First-principles data

With r2SCAN meta-GGA, we obtain for a film of crystalline MoWC2 on a-Al2O3, interfacial oxygen 2 nm⁻² (remark: a learned potential made the glass) a work function of the parted electrode of 5.126 eV and a unrelaxed work of separation of 1.718 J/m².
Calculations on a film of crystalline NbWC2 on a-HfO2, interfacial oxygen 2 nm⁻² with r2SCAN meta-GGA (remark: a learned potential made the glass) yield a work function of the parted electrode of 5.586 eV and a unrelaxed work of separation of 3.299 J/m².
With r2SCAN meta-GGA, we obtain for a film of W3Al on a-Al2O3 (remark: a learned potential made the glass) a work function of the parted electrode of 4.209 eV and a unrelaxed work of separation of 2.053 J/m².
With r2SCAN meta-GGA, we obtain for a film of crystalline HfMoN2 on a-HfO2, interfacial oxygen 2 nm⁻² (remark: a learned potential made the glass) a work function of the parted electrode of 5.221 eV and a unrelaxed work of separation of 4.193 J/m².
Calculations on a film of crystalline Mo3ZrN4 on a-HfO2, interfacial oxygen 4.5 nm⁻² with r2SCAN meta-GGA (remark: a learned potential made the glass) yield a work function of the parted electrode of 5.720 eV.
With r2SCAN meta-GGA, we obtain for a film of crystalline WN on a-HfO2, interfacial oxygen 7 nm⁻² (remark: a learned potential made the glass) a work function of the parted electrode of 6.414 eV.
With r2SCAN meta-GGA, we obtain for a film of crystalline Ta on a-ZrO2 (remark: a learned potential made the glass) a work function of the parted electrode of 4.010 eV and a unrelaxed work of separation of 3.527 J/m².
Calculations on crystalline HfWC2 on amorphous HfO2 with 7 O/nm² between them with r2SCAN meta-GGA (remark: a learned potential made the glass) yield a work function of the parted electrode of 5.255 eV.